formula & space group & theory & result \\
\hline
HfZr2Rh2PdAl3 & Amm2 & r2SCAN & N_5d(EF) of Hf in states/(eV·Hf atom) 0.51; N_4d(EF) of Zr in states/(eV·Zr atom) 0.60; N_4d(EF) of Rh in states/(eV·Rh atom) 0.38; N_4d(EF) of Pd in states/(eV·Pd atom) 0.15; N_3p(EF) of Al in states/(eV·Al atom) 0.39 \\
ordered CdTe0.5Se0.5 & P-4m2 & r2SCAN+rVV10 & specific heat cv at 298 K 0.224 J/(g K) \\